Ba₄Sc₃UO₁₂ (Im-3m, cubic) | r²SCAN | reflectance at 450 nm: 15 % | reflectance at 550 nm: 13 % | reflectance at 633 nm: 11 % | reflectance at 650 nm: 12 %
Ca₃Ni₄Al₇ (C2/m, monoclinic) | r²SCAN | reflectance at 450 nm: 57 % | reflectance at 550 nm: 61 % | reflectance at 633 nm: 62 % | reflectance at 650 nm: 62 %
Ca₂PdCu₃Sn₄ (P-4m2, tetragonal) | r²SCAN | reflectance at 450 nm: 44 % | reflectance at 550 nm: 56 % | reflectance at 633 nm: 69 % | reflectance at 650 nm: 70 %
La₂FeCoSi₂ (P-4m2, tetragonal) | r²SCAN | reflectance at 450 nm: 44 % | reflectance at 550 nm: 39 % | reflectance at 633 nm: 48 % | reflectance at 650 nm: 49 %
Sr3CaMg3 (Cmmm) | r²SCAN | reflectance at 450 nm: 52 % | reflectance at 550 nm: 55 % | reflectance at 633 nm: 64 % | reflectance at 650 nm: 65 %
BaCa₁₀Mg₂ (Fmmm, orthorhombic) | r²SCAN | reflectance at 450 nm: 66 % | reflectance at 550 nm: 73 % | reflectance at 633 nm: 78 % | reflectance at 650 nm: 79 %
Ca₂MgAsN (P4/mmm, tetragonal) | r²SCAN | reflectance at 450 nm: 32 % | reflectance at 550 nm: 28 % | reflectance at 633 nm: 27 % | reflectance at 650 nm: 27 %
RuIrGaAl (Pmmm, orthorhombic) | r²SCAN | reflectance at 450 nm: 40 % | reflectance at 550 nm: 37 % | reflectance at 633 nm: 31 % | reflectance at 650 nm: 30 %
SrCaGa₂Si₂ (P6₃/mmc, hexagonal) | r²SCAN | reflectance at 450 nm: 45 % | reflectance at 550 nm: 40 % | reflectance at 633 nm: 32 % | reflectance at 650 nm: 30 %
BaCa₂Zn₂Si₂ (R-3m, rhombohedral) | r²SCAN | reflectance at 450 nm: 51 % | reflectance at 550 nm: 46 % | reflectance at 633 nm: 41 % | reflectance at 650 nm: 39 %
MgAu₅In₂ (I4/mmm, tetragonal) | r²SCAN | reflectance at 450 nm: 76 % | reflectance at 550 nm: 81 % | reflectance at 633 nm: 79 % | reflectance at 650 nm: 79 %
Ca₃Mg₂In (P4/mmm, tetragonal) | r²SCAN | reflectance at 450 nm: 55 % | reflectance at 550 nm: 62 % | reflectance at 633 nm: 60 % | reflectance at 650 nm: 60 %
LaBi₂RuO₈ (Cmmm, orthorhombic) | r²SCAN | reflectance at 450 nm: 20 % | reflectance at 550 nm: 26 % | reflectance at 633 nm: 20 % | reflectance at 650 nm: 19 %
Y₃Ni₂Ag (P4/mmm, tetragonal) | r²SCAN | reflectance at 450 nm: 39 % | reflectance at 550 nm: 41 % | reflectance at 633 nm: 46 % | reflectance at 650 nm: 48 %
TiMnAs (P-62m, hexagonal) | r²SCAN | reflectance at 450 nm: 47 % | reflectance at 550 nm: 50 % | reflectance at 633 nm: 53 % | reflectance at 650 nm: 53 %
Ba₂Sr₂Zn₃Si₅ (P-6m2, hexagonal) | r²SCAN | reflectance at 450 nm: 42 % | reflectance at 550 nm: 42 % | reflectance at 633 nm: 42 % | reflectance at 650 nm: 43 %
InIr₄Se₈ (F-43m, cubic) | r²SCAN | reflectance at 450 nm: 37 % | reflectance at 550 nm: 37 % | reflectance at 633 nm: 38 % | reflectance at 650 nm: 39 %
ScMgCo₄B₄ (P4/mmm, tetragonal) | r²SCAN | reflectance at 450 nm: 48 % | reflectance at 550 nm: 52 % | reflectance at 633 nm: 53 % | reflectance at 650 nm: 53 %
Au₄ZnIn (P2₁/m, monoclinic) | r²SCAN | reflectance at 450 nm: 64 % | reflectance at 550 nm: 73 % | reflectance at 633 nm: 77 % | reflectance at 650 nm: 77 %
InSe₂ (Cmcm, orthorhombic) | r²SCAN | reflectance at 450 nm: 37 % | reflectance at 550 nm: 32 % | reflectance at 633 nm: 32 % | reflectance at 650 nm: 32 %
CaFeRhC₂ (I-4m2, tetragonal) | r²SCAN | reflectance at 450 nm: 39 % | reflectance at 550 nm: 43 % | reflectance at 633 nm: 43 % | reflectance at 650 nm: 43 %
La₂Cu₃Ga₅ (Ibam, orthorhombic) | r²SCAN | reflectance at 450 nm: 51 % | reflectance at 550 nm: 52 % | reflectance at 633 nm: 53 % | reflectance at 650 nm: 52 %
LaNiRuP2 (I-4m2) | r²SCAN | reflectance at 450 nm: 43 % | reflectance at 550 nm: 46 % | reflectance at 633 nm: 49 % | reflectance at 650 nm: 49 %
Cu2Ag3Au2 (Cmmm) | r²SCAN | reflectance at 450 nm: 59 % | reflectance at 550 nm: 68 % | reflectance at 633 nm: 80 % | reflectance at 650 nm: 82 %